First-principles data

1. MgPd$_7$As$_2$ (I4/mmm, no. 139): r2SCAN meta-GGA C$_{abs}$/V of a small sphere in water (400–700 nm) 18 μm²/μm³, C$_{abs}$/V of a small sphere in water (700–1350 nm) 5.0 μm²/μm³
2. Ca$_3$La$_3$Ni$_4$ (Amm2, no. 38): r2SCAN meta-GGA C$_{abs}$/V of a small sphere in water (400–700 nm) 19 μm²/μm³, C$_{abs}$/V of a small sphere in water (700–1350 nm) 5.3 μm²/μm³
3. AuZn6Ga2 (Immm): r2SCAN meta-GGA C$_{abs}$/V of a small sphere in water (400–700 nm) 12 μm²/μm³, C$_{abs}$/V of a small sphere in water (700–1350 nm) 2.0 μm²/μm³
4. Ca2YCu9 (R-3m): r2SCAN meta-GGA C$_{abs}$/V of a small sphere in water (400–700 nm) 28 μm²/μm³, C$_{abs}$/V of a small sphere in water (700–1350 nm) 3.5 μm²/μm³
5. In$_5$GaBi$_2$ (Pbam, no. 55): r2SCAN+rVV10 C$_{abs}$/V of a small sphere in water (400–700 nm) 5.2 μm²/μm³, C$_{abs}$/V of a small sphere in water (700–1350 nm) 1.5 μm²/μm³
6. PrMg$_2$Cu$_9$ (P6$_3$/mmc, no. 194): r2SCAN meta-GGA C$_{abs}$/V of a small sphere in water (400–700 nm) 22 μm²/μm³, C$_{abs}$/V of a small sphere in water (700–1350 nm) 2.3 μm²/μm³
7. Y2Sn3 (P4/m): r2SCAN meta-GGA C$_{abs}$/V of a small sphere in water (400–700 nm) 14 μm²/μm³, C$_{abs}$/V of a small sphere in water (700–1350 nm) 4.1 μm²/μm³
8. LaPtAl2Si (I4mm): r2SCAN meta-GGA C$_{abs}$/V of a small sphere in water (400–700 nm) 14 μm²/μm³, C$_{abs}$/V of a small sphere in water (700–1350 nm) 4.9 μm²/μm³